DFT results

[DFT (r2SCAN)] LiCo3O6 (C2/m): unit cell volume (20 atoms) = 194.8 Å³
[DFT (r2SCAN)] Ga2In4AgLa (P4/mmm, #123): unit cell volume (8 atoms) = 190.4 Å³
[DFT (r2SCAN)] TiHf3N4Se2 (Cm, #8): unit cell volume (20 atoms) = 290.6 Å³
[r2SCAN+U] Be4VO5 (P3m1): unit cell volume (Z = 1) = 75.40 Å³
[RPBE] Pd (Fm-3m): unit cell volume = 63.07 Å³, number of atoms in the cell = 4, volume per atom = 15.77 Å³
[MACE-MPA-0 (machine-learned potential)] Bi2Cs4AsCl3 (Cm, #8): unit cell volume (20 atoms) = 981.8 Å³
[hybrid DFT (HSE06)] Ga3InSb4 (R3m, #160): unit cell volume (hexagonal axes, 24 atoms) = 730.2 Å³, volume per atom = 30.43 Å³
[DFT-PBEsol] silicon(IV) oxide (Cc, #9): unit cell volume = 372.2 Å³, number of formula units Z = 8
[MACE-MPA-0 (machine-learned potential)] Ni5CoZrSi6 (Cmm2, #35): unit cell volume = 316.6 Å³, number of atoms in the cell = 26
[DFT-PBEsol] HgCd5Se2Te4 (P3m1, #156): unit cell volume (Z = 1) = 386.3 Å³
[PET-OMat-S (machine-learned potential)] SnSi3 (P-3m1): unit cell volume = 191.4 Å³, number of formula units Z = 2
[Stillinger-Weber (force field)] HgCdTe2 (P3m1, #156): unit cell volume = 135.4 Å³, number of formula units Z = 1, volume per atom = 33.84 Å³